{"compound": "LiZrCuAu3", "space_group": "R3m", "method": "MACE-MPA-0 (machine-learned potential)", "unit cell volume (hexagonal axes) [Å³]": 320.0, "number of formula units Z": 3}
{"compound": "Mo7Si16PO47N", "space_group": "P1", "method": "r2SCAN+U", "unit cell volume (72 atoms) [Å³]": 843.8}
{"compound": "VAl2O4F", "space_group": "P32", "method": "PBE+U", "unit cell volume (Z = 3) [Å³]": 288.7}
{"compound": "Zn7Be24SnTe32", "space_group": "P-43m", "method": "r2SCANh", "unit cell volume [Å³]": 1564, "number of atoms in the cell": 64}
{"compound": "Na3Au(CO3)2", "space_group": "C2/m", "method": "r2SCAN", "unit cell volume (Z = 4) [Å³]": 658.1}
{"compound": "NbSb", "space_group": "P63/mmc", "method": "r2SCAN", "unit cell volume [Å³]": 84.68, "number of formula units Z": 2}
{"compound": "InAl3P4", "space_group": "I-42m", "method": "r2SCAN", "unit cell volume [Å³]": 347.0, "number of formula units Z": 2}
{"compound": "CaZnF4", "space_group": "I41/a", "method": "r2SCAN", "unit cell volume (24 atoms) [Å³]": 303.6}
{"compound": "CaScTaCu2", "space_group": "I-4m2", "method": "HSE06", "remark": "doubtful: it relaxed to a cell whose proportions differ from the given one's by over 8%", "unit cell volume (Z = 2) [Å³]": 207.9}
{"compound": "Ag3Cu3Sn2", "space_group": "Pmm2", "method": "PET-OMat-S (machine-learned potential)", "unit cell volume (Z = 1) [Å³]": 136.6}
{"compound": "Sr2CuO2Cl2", "space_group": "I4/mmm", "method": "LDA", "unit cell volume [Å³]": 229.1, "number of formula units Z": 2}
{"compound": "Rb3LaBr6", "space_group": "C2/m", "method": "SevenNet-0 (machine-learned potential)", "unit cell volume [Å³]": 886.8, "number of formula units Z": 2, "volume per atom [Å³]": 44.34}